Computed values

crystal & symmetry & theory & result \\
\hline
GeBr2 & No. 166 & r²SCAN+D4 & cell volume V (hexagonal axes, 9 atoms) 268.0 Å³ \\
MnCl3 & No. 12 & r²SCAN+U+rVV10 & volume of the unit cell (16 atoms) 372.5 Å³; volume per atom 23.28 Å³ \\